C4H10N2S [P2_1/c] by hybrid DFT (HSE06) => theoretical smallest direct gap 5.07 eV, theoretical band gap with SOC 5.04 eV